{"compound": "Tl₂SeS", "space_group": "Fmmm", "method": "r2SCAN+rVV10", "effective electron mass in the a direction [m0]": 0.22, "electron effective mass m_e* along the b direction [m0]": 0.27, "m_e* along c [m0]": 0.38}
{"compound": "Au₂B₂STe₂Se", "space_group": "C2", "method": "DFT (r2SCAN)", "V/N [Å^3/atom]": 21}